Calculations on Ta10C9 (R-3m) with DFT-r2SCAN yield a unit cell volume (hexagonal axes) of 657.8 Å³, a number of formula units Z of 3 and a volume per atom of 11.54 Å³.

Calculations on Hf3ZrPt4Pd8 (I4/mmm) with PET-OMAD-S (machine-learned potential) yield a unit cell volume (32 atoms) of 499.1 Å³.

With revPBE, we obtain for CuAg3Cl4 (P-43m) a unit cell volume of 211.9 Å³, a number of formula units Z of 1 and a volume per atom of 26.49 Å³.

With HSE06+D3, we obtain for CdInPS (R3m) a unit cell volume (hexagonal axes) of 295.8 Å³, a number of atoms in the cell of 12 and a volume per atom of 24.65 Å³.

Calculations on rock-salt SnSe (Fm-3m) with MACE-MPA-0 (machine-learned potential) yield a unit cell volume of 221.0 Å³ and a number of atoms in the cell of 8.

With DFT-r2SCAN, we obtain for SrLa2Ir (R-3m) a unit cell volume (hexagonal axes) of 487.4 Å³ and a number of formula units Z of 3.

With DFT-r2SCAN, we obtain for Y4NiAg (F-43m) a unit cell volume of 2400 Å³ and a number of formula units Z of 16.

With r2SCAN+rVV10, we obtain for ZrTaTe4 (C2/m) a unit cell volume (12 atoms) of 347.2 Å³ and a volume per atom of 28.93 Å³.

Calculations on (H3O)UO2(HSeO3)(SeO4) (P21/c) with r2SCAN+D4 yield a unit cell volume (Z = 4) of 860.9 Å³.

Calculations on Sc2YAlO6 (R-3) with DFT-PBEsol yield a unit cell volume (hexagonal axes, 30 atoms) of 350.3 Å³.

With r2SCAN+rVV10, we obtain for RhTa9O24 (P1) a unit cell volume of 397.8 Å³ and a number of formula units Z of 1.

Calculations on Zn2Zr3O8 (P63mc) with r2SCANh yield a unit cell volume (Z = 2) of 324.7 Å³.